| Compound | Symmetry | Theory | Remark | Result |
|---|---|---|---|---|
| (N2O4)(Cl2) | P2_1/c | r2SCAN+D4 | - | total magnetic moment 0.00 μB/formula unit |
| SrCoN | P42/mmc | DFT-r2SCAN | - | magnetic moment per formula unit 0.00 μB |
| Ce3AsS5Cl2 | Cc | DFT-r2SCAN | - | total magnetic moment per formula unit 3.00 μB |
| OsSeS | P2_13 | r2SCAN+rVV10 | - | total spin moment 0.00 μB/formula unit |
| Ni13Zn3 | Amm2 | DFT-r2SCAN | - | total magnetization 7.25 μB per formula unit |
| Cs2LuYSi2S8 | P2_1 | DFT-r2SCAN | - | magnetic moment 0.00 μB/formula unit |
| UB4 | P4/mbm | DFT-PBE | - | total spin moment 0.00 μB/formula unit |
| EuGe | Pnma | DFT-PBE | - | magnetic moment per formula unit 7.1 μB |
| Pd4Pt2CoAl2 | Cm | DFT-PBEsol | another spin order may be lower | total magnetic moment 2.17 μB per formula unit |
| CsPrHgSe3 | Cmcm | DFT-PBE | 4f moments left out | total magnetization 0.00 μB per formula unit |
| TlGaCr2O8 | C2/m | DFT-r2SCAN | - | total magnetization 0.00 μB per formula unit |
| L12 Pd3Fe | Pm-3m | r2SCAN+rVV10 | - | net moment m per formula unit 4.42 μB |
| Li6O2Te | Pnma | DFT-r2SCAN | - | total spin moment per formula unit 0.00 μB |
| CrBiS2 | C2/m | r2SCAN+rVV10 | - | total spin moment 0.00 μB per formula unit |
| La2MnVO6 | P21/c | DFT-HSE06 | - | total magnetic moment 0.00 μB per formula unit |
| CaMg4O5 | R-3m | DFT-r2SCAN | - | magnetic moment per formula unit 0.00 μB |